Simulation summary

We ran r²SCAN on monoclinic MnPdO4 (P21/c) and found that its conventional cell volume (12 atoms) is 117.7 Å³.

We ran PBEsol on cubic Laves phase NbCr2 and found that its unit cell volume is 323.4 Å³ and its number of formula units Z is 8.

We ran r2SCAN+rVV10 on Mg3WP4 (P-3) and found that its conventional cell volume is 1232 Å³, its number of formula units Z is 8 and its volume per atom is 19.25 Å³.

When tetragonal WMo2Pt (P4/mmm) is calculated with rev-vdW-DF2, the cell volume V is 62.22 Å³, the number of formula units Z is 1 and the volume per atom is 15.56 Å³.

When CdGePBi (R3m) is calculated with SevenNet-l3i5 (machine-learned potential), the volume of the unit cell (hexagonal axes) is 315.8 Å³ and the number of atoms in the cell is 12.

When trigonal AuCdSn2 (P-3m1) is calculated with PET-OMAD-S (machine-learned potential), the cell volume V is 97.88 Å³ and the number of atoms in the cell is 4.

We ran TM on Zr2BTe (P63/mmc) and found that its unit cell volume (8 atoms) is 151.2 Å³.

When tetragonal ThPd2Ge2 (I4/mmm) is calculated with PBEsol, the volume of the conventional unit cell (10 atoms) is 184.9 Å³.

We ran PBE on tetragonal lithium indium oxide (LiInO2) (I41/amd) and found that its cell volume is 182.2 Å³ and its number of formula units Z is 4.

We ran r²SCAN on tetragonal EuHfIr2Pt4 (I4/mmm) and found that its conventional cell volume (Z = 2) is 263.5 Å³ and its volume per atom is 16.47 Å³.

When tetragonal ordered IrIn0.5Ga0.5 (P4/mmm) is calculated with LDA, the volume of the conventional unit cell (4 atoms) is 59.88 Å³ and the volume per atom is 14.97 Å³.

When orthorhombic PtPdSi2 (Pmn21) is calculated with PBE, the unit-cell volume (Z = 2) is 121.7 Å³.

When HfTiV2O8 (P1) is calculated with PET-OMat-S (machine-learned potential), the unit cell volume is 132.9 Å³ and the number of atoms in the cell is 12.

When BaIn2 (Imma) is calculated with r²SCAN, the unit cell volume is 391.3 Å³ and the number of formula units Z is 4.

When tetragonal Rh3IrAl4 (P4/mmm) is calculated with r²SCAN, the volume of the conventional unit cell is 106.0 Å³ and the number of formula units Z is 1.

We ran r²SCAN on BaRhZn2 (R-3m) and found that its conventional cell volume (hexagonal axes) is 281.6 Å³ and its number of formula units Z is 3.